Computed values

At the r²SCAN+rVV10 level, monoclinic C6H10N8O12Sr (C2/c) shows an elastic constant (C11) of 74.9 GPa, an elastic constant (C12) of 18.1 GPa, an elastic constant (C13) of 31.8 GPa, an elastic constant (C22) of 33.6 GPa, an elastic constant (C23) of 12.6 GPa and an elastic constant (C33) of 64.9 GPa.